DFT results

According to DFT-r2SCAN, Pr(SO4)Cl (space group P21/c, #14) has a bulk-to-shear modulus ratio of 2.09, a longitudinal wave speed cL of 4.90 km/s, a sound velocity vT (shear mode) of 2.65 km/s, an average acoustic velocity of 2.96 km/s, a Debye temperature of 355 K and a theoretical minimum κL of 0.92 W m-1 K-1.
At the DFT-HSE06 level, C12H2F8N2S4 (space group P21/c, #14) shows a calculated energy gap of 3.7 eV.
According to r2SCAN+rVV10 with HSE06 band edges, substitutional magnesium on the gallium site in ordered Ga0.2Al0.8Sb (space group Imm2, #44) has a (−/0) thermodynamic transition level above the valence band edge of 0.03 eV and a (−/0) thermodynamic transition level below the conduction band edge of 1.57 eV.
At the DFT-r2SCAN level, MgRu2O6 (space group P-31m) (at 600 K) shows a single-grain lattice thermal conductivity κl (a axis, 100 nm grain) of 2.5 W m-1 K-1, a single-grain lattice thermal conductivity κl (b axis, 100 nm grain) of 2.5 W m-1 K-1 and a c-axis lattice thermal conductivity of a single 100 nm grain of 1.6 W m-1 K-1.
According to DFT-r2SCAN, CoRhPd4 (space group C2/m, #12) has a μ_0M_s of 0.67 T and an electron spin polarisation at εF of -65 %.
At the DFT-r2SCAN level, Ni2HfSi(101) surface (space group Pnma, #62) (remark: on (101), S next to Hf and Ni, H to Si) shows a r2SCAN dissociative adsorption energy of H2S (adjacent fragments) of -2.57 eV.
According to r2SCAN with HSE06 band edges, substitutional nitrogen on the oxygen site in Ca2BiVO6 (space group Cmc21, #36) (site 4a at 0 0.05 0.32) has an emission FWHM at 300 K for electron capture in charge state 0 of 0.68 eV.
At the r2SCAN+U level, Sr2CoUO6 (space group P21/c) (at 300 K) shows a median mean free path of heat-carrying phonons of 21 nm, a v_median of heat-carrying phonons of 2.6 km/s and a median τph (heat carriers) of 7.5 ps.
According to Meep, on r2SCAN with the gap of HSE06, ordered Ta1.5Nb1.5VIr4Ge4 (space group P-4, #81) has an optical transmission through the wire-grid polarizer (WGP) at 365 nm of 57 %.
According to r2SCAN shifted to the HSE06 gap, Na2CuAuF8 (space group P-1, #2) has a direct optical absorption onset E_onset at 1 μm⁻¹ of 3.58 eV, a calculated energy difference ΔE (absorption onset minus band gap) of 0.19 eV, a direct optical absorption onset E_onset at 10 μm⁻¹ of 4.97 eV, a direct absorption coefficient at 589 nm of 0.00 per μm and a theoretical maximum power conversion efficiency of a 0.5 μm thick solar cell from direct absorption of 1.0 %.
At the r2SCAN+rVV10 level, FrLiMgS2 (space group I-4m2, #119) shows a size of the S NMR quadrupolar coupling CQ of 4.36 MHz and a highest NQR transition frequency for S of 2.30 MHz.
At the DFT-r2SCAN level, Co8Ir (space group I4/mmm, #139) shows a mean atomic volume of 11 Å³/atom.